At the r²SCAN level, the Mössbauer hyperfine parameters of 121Sb in YSbO4 in P-1, #2 shows a ⟨δ⟩ relative to InSb of 8.22 mm/s.
At the r²SCAN+rVV10 level, the Mössbauer hyperfine parameters of 121Sb in ScLa3Sb4 in P2/c, #13 shows a ⟨δ⟩ relative to InSb of 1.04 mm/s.